Computed values

Within r2SCAN, the (010) surface of BaSn2Te3 (space group P-1) (14.0 Å film) is found to have a VBM depth below vacuum of 5.45 eV. A two-dimensional crystal of hexagonal BN (3 layers) was studied in r2SCAN+rVV10, where its VBM depth below vacuum equals 6.08 eV. the O4Sc2Sr (001) surface (space group Cmcm) (terminated by O over Sc, from the bulk band edges) was studied in r2SCAN, where its VBM depth below vacuum equals 6.07 eV. Within r2SCAN, the AgF4Y (101) surface (space group P4/mmm) is found to have a VBM depth below vacuum of 6.63 eV. the BeCdP4Si2 (001) surface (space group I-4) (terminated by a half-occupied layer of CdSi over 2 P, from the bulk band edges) was studied in r2SCAN, where its VBM depth below vacuum equals 4.82 eV. The (010) surface of Zn3Se2S (space group Cc) (ending in Zn2SeS over Zn2SeS, from the bulk band edges) was studied in r2SCAN, where its VBM depth below vacuum equals 6.02 eV. Within r2SCAN, the PbS2 (110) surface (space group Pa-3) (9.7 Å film) is found to have a VBM depth below vacuum of 4.70 eV. the Al4O15Sr6Y2 (001) surface (space group C2) (terminated by SrO over Sr, from the bulk band edges) was studied in HSE06, where its VBM depth below vacuum equals 5.06 eV. the Cl5Sb (10-10) surface (space group P63/mmc) was studied in r2SCAN+rVV10, where its VBM depth below vacuum equals 7.91 eV. Within r2SCAN, the Cs3NpO4(OH)2·3H2O (11-1) surface (space group C2/c) (terminated by H over 2 Cs, CsO2, O, OH, 2 H, O3H, H, H and O2H, from the bulk band edges) is found to have a VBM depth below vacuum of 4.94 eV. Within r2SCAN, the As4Ga2MgSi (110) surface (space group I-42m) (terminated by As over 2 Ga, from the bulk band edges) is found to have a VBM depth below vacuum of 5.44 eV. Within LAK, the Na2O3Ti (001) surface (space group C2/c) (5.0 Å film) is found to have a VBM depth below vacuum of 5.03 eV. the CuO4W (001) surface (space group P-1) (terminated by a half-occupied layer of O over WO2, from the bulk band edges) was studied in r2SCAN, where its VBM depth below vacuum equals 7.89 eV. Within r2SCAN, the CrLiTe2 (0001) surface (space group P-3m1) is found to have a VBM depth below vacuum of 3.15 eV. Within r2SCAN, the GeLiO5Ta (001) surface (space group C2/c) (terminated by a half-occupied layer of LiGeO over O, from the bulk band edges) is found to have a VBM depth below vacuum of 7.75 eV. Within r2SCAN+U, a (100) slab of bonshtedtite (CFeNa3O7P) (terminated by O over O and NaFeO2, from the bulk band edges) is found to have a VBM depth below vacuum of 4.99 eV. Within HSE06, the CoCr4NiS8 (110) surface (space group F-43m) (terminated by a half-occupied layer of S over a half-occupied layer of Cr, a half-occupied layer of S and NiCoCr2S4, from the bulk band edges) is found to have a VBM depth below vacuum of 6.33 eV. Within r2SCAN, the K2O26PdS8 (001) surface (space group P-1) (terminated by O over O and K, from the bulk band edges) is found to have a VBM depth below vacuum of 6.88 eV. Within HSE06, the rock-salt OSr (210) surface (terminated by OSr over OSr, from the bulk band edges) is found to have a VBM depth below vacuum of 4.59 eV. Within r2SCAN+rVV10, the ordered ZnTe0.2Se0.8 (11-20) surface (space group P3m1) is found to have a VBM depth below vacuum of 5.52 eV. Within r2SCAN, the (010) surface of sillimanite (Al2SiO5) (space group Pnma) is found to have a VBM depth below vacuum of 8.25 eV. the HfO6Ti2 (10-1) surface (space group C2/m) was studied in r2SCAN, where its VBM depth below vacuum equals 7.22 eV. The (110) surface of Mg(BF4)F (space group C2/c) (ending in half a plane of F over B, half a plane of F and 2 F, from the bulk band edges) was studied in HSE06, where its VBM depth below vacuum equals 12.12 eV. Within HSE06, the (10-10) surface of Ba3Fe2WO9 (space group P63mc) (ending in BaO (out of Ba2FeWO2) over 2 O, BaFeWO (out of Ba2FeWO2) and 4 O, from the bulk band edges) is found to have a VBM depth below vacuum of 5.22 eV.